ordered Cs0.5K1.5Se [P-4m2]
functional: DFT (PBEsol)
conventional cell volume: 239.1 Å³
number of atoms in the cell: 6

Pd9Co2Mg [I4/mmm]
functional: PET-OMat-S (machine-learned potential)
conventional cell volume (48 atoms): 709.5 Å³